At the r2SCAN+U level, V3(BO3)2 in Pnnm shows a spin-spiral energy gain over the lowest collinear state of 0.5 meV per magnetic atom, a spin-spiral rotation angle per unit length of 161 ° per nm, a spin-spiral period of 22 Å and a deviation from collinearity of the nearest mutually rotated spins in the spin spiral of 31 °.

According to r2SCAN+U, MnSO3 in R-3 has a spin-spiral energy gain over the lowest collinear state of 0.0 meV per magnetic atom, a deviation from collinearity of the nearest mutually rotated spins in the spin spiral of 0.00 ° and a spin-spiral rotation angle per unit length of 0 ° per nm.